Bi2Cu2ZrO4S2 in I4/mmm was studied in r2SCAN meta-GGA, where its unit cell volume (Z = 2) equals 319.9 Å³ and its volume per atom equals 14.54 Å³.

Within r2SCAN meta-GGA, Ta3NbRu4 in Imm2 is found to have a unit-cell volume (16 atoms) of 251.9 Å³ and a volume per atom of 15.74 Å³.

Ag4Cd4Ga3AlTe6Se6 in P2, No. 3 was studied in r2SCAN meta-GGA, where its cell volume equals 695.5 Å³ and its number of formula units Z equals 1.

Within HSE06 hybrid DFT, ZrSc7Si in Fmm2 is found to have a unit cell volume (36 atoms) of 821.0 Å³.

scheelite-type SrMoO4 in I41/a was studied in r2SCAN meta-GGA, where its volume of the unit cell (Z = 4) equals 350.9 Å³ and its volume per atom equals 14.62 Å³.

AgCu2SnSe4 in I-42m was studied in r2SCAN meta-GGA, where its unit cell volume (Z = 2) equals 382.2 Å³.

Within DFT (PBEsol), PbGe6S2Se5 in C2/m is found to have a cell volume V of 611.2 Å³ and a number of formula units Z of 2.

intermetallic SrPtCuAl5 in Imm2, No. 44 was studied in r2SCAN meta-GGA, where its unit cell volume equals 294.4 Å³, its number of formula units Z equals 2 and its volume per atom equals 18.40 Å³.

Within r2SCAN meta-GGA, Sc3In in Pm-3m is found to have a conventional cell volume of 92.68 Å³, a number of atoms in the cell of 4 and a volume per atom of 23.17 Å³.

Within r2SCAN meta-GGA, Al10Ge2O19 in Cmc21, No. 36 is found to have a unit cell volume (Z = 4) of 1388 Å³.

Within r2SCAN+rVV10, Ti3O3N2 in Cmcm is found to have a unit cell volume of 362.9 Å³ and a number of formula units Z of 4.

Within r2SCAN+rVV10, C11H6As2Fe3O9 in Cmc21, No. 36 is found to have a unit cell volume (Z = 4) of 1650 Å³.

Within DFT (PBEsol), the scandium gallium aluminum oxide Sc2GaAlO6 in R3, No. 146 is found to have a unit cell volume (hexagonal axes) of 306.1 Å³, a number of formula units Z of 3 and a volume per atom of 10.20 Å³.

Within r2SCAN meta-GGA, Cu3BS4 in P-43m, No. 215 is found to have a unit cell volume of 125.4 Å³, a number of formula units Z of 1 and a volume per atom of 15.67 Å³.

BiCuP2Se6 in R-3, No. 148 was studied in r2SCAN+rVV10, where its unit cell volume (hexagonal axes, 120 atoms) equals 3023 Å³.

Within r2SCAN meta-GGA, intermetallic Hf2TiNi2 in Immm, No. 71 is found to have a unit cell volume of 164.0 Å³, a number of formula units Z of 2 and a volume per atom of 16.40 Å³.

Within DFT-LDA, Ba2Zn2PSbF2 in P4mm, No. 99 is found to have a cell volume V of 166.3 Å³ and a number of formula units Z of 1.

PtAlO2 in R-3m was studied in r2SCAN meta-GGA, where its conventional cell volume (hexagonal axes) equals 124.4 Å³ and its number of atoms in the cell equals 12.

ReVS3Se in P3m1, No. 156 was studied in r2SCAN+rVV10, where its unit cell volume equals 105.5 Å³ and its number of formula units Z equals 1.

Within r2SCAN+U, CoCr(BO3)2 in R-3, No. 148 is found to have a cell volume (hexagonal axes) of 249.0 Å³, a number of atoms in the cell of 30 and a volume per atom of 8.300 Å³.

Ba8LaYO10 in P4 was studied in MACE-MPA-0 (machine-learned potential), where its unit-cell volume equals 431.0 Å³ and its number of atoms in the cell equals 20.

Within MACE-MPA-0 (machine-learned potential), Pt3PdSi4 in Pmc21 is found to have a unit cell volume of 241.3 Å³, a number of formula units Z of 2 and a volume per atom of 15.08 Å³.

the iron nickel germanide Fe12NiGe3 in Pm-3m, No. 221 was studied in r2SCAN meta-GGA, where its unit cell volume equals 191.8 Å³ and its number of formula units Z equals 1.

GdIn3 in Pm-3m was studied in r2SCAN meta-GGA, where its unit cell volume (4 atoms) equals 99.36 Å³.

Within SOGGA11, HfNb2Si3Ge3 in C2, No. 5 is found to have a unit-cell volume (Z = 2) of 296.4 Å³.

Zr8Si2C7 in R-3m, No. 166 was studied in r2SCAN meta-GGA, where its volume of the unit cell (hexagonal axes) equals 719.6 Å³ and its number of atoms in the cell equals 51.

Pd2CuIn3 in P4/mmm was studied in HSE06 hybrid DFT, where its conventional cell volume (Z = 1) equals 104.2 Å³.

intermetallic Ba2Pd in R-3m, No. 166 was studied in r2SCAN+rVV10, where its unit cell volume (hexagonal axes) equals 402.0 Å³, its number of formula units Z equals 3 and its volume per atom equals 44.67 Å³.

Within r2SCAN meta-GGA, intermetallic CaPtGa in Pnma, No. 62 is found to have a unit-cell volume (12 atoms) of 237.6 Å³.

intermetallic CoPt2Pd in P4/mmm, No. 123 was studied in r2SCAN meta-GGA, where its unit-cell volume (4 atoms) equals 56.86 Å³.

Within SevenNet-0 (machine-learned potential), In2TaNbO8 in P2 is found to have a volume of the conventional unit cell of 151.0 Å³ and a number of formula units Z of 1.

Within HSE06+D3, HgCdGeS4 in I-4, No. 82 is found to have a cell volume V of 336.6 Å³, a number of atoms in the cell of 14 and a volume per atom of 24.04 Å³.